DFT results

C<sub>4</sub>H<sub>16</sub>Ga<sub>2</sub>MnN<sub>4</sub>S<sub>4</sub> (0 0 1) (C2/c, monoclinic), outermost layer half a plane of S, subsurface 2 H, from the bulk band edges by r²SCAN+rVV10 => VBM depth below vacuum 5.48 eV